Computed values

- Bi10La2NaTi6 (space group Fmmm, no. 69): r2SCAN+rVV10 volume of the unit cell 2044 Å³, number of formula units Z 4
- CdCr2O6Sn (space group R3, no. 146): HSE06 cell volume V (hexagonal axes, Z = 3) 329.4 Å³
- Al4C4Hf (space group P-3m1, no. 164): r2SCAN unit-cell volume 105.1 Å³, number of atoms in the cell 9
- BrRhSe (space group R3m, no. 160): vdW-DF-cx unit cell volume (hexagonal axes) 198.2 Å³, number of formula units Z 3
- HfIr2 (space group Cmmm, no. 65): r2SCAN unit cell volume 191.6 Å³, number of atoms in the cell 12
- magnesium silicon arsenide (space group Pna2_1, no. 33): r2SCAN unit cell volume (16 atoms) 375.8 Å³
- VWZr (space group Imma, no. 74): r2SCAN+rVV10 cell volume V 207.8 Å³, number of atoms in the cell 12
- CuPt-ordered InGaP2 (space group R3m): LDA unit cell volume (hexagonal axes, 12 atoms) 269.8 Å³, volume per atom 22.48 Å³
- LiSbTe2 (space group C2, no. 5): PBEsol unit cell volume 885.7 Å³, number of atoms in the cell 32, volume per atom 27.68 Å³
- LuVS4 (space group C2/c): PBEsol unit cell volume 449.4 Å³, number of atoms in the cell 24, volume per atom 18.72 Å³
- AgCaCdSi2 (space group I-4m2, no. 119): HSE06 unit cell volume (Z = 2) 202.6 Å³
- AlLa2Pt2 (space group Immm, no. 71): PBEsol unit cell volume 223.2 Å³, number of atoms in the cell 10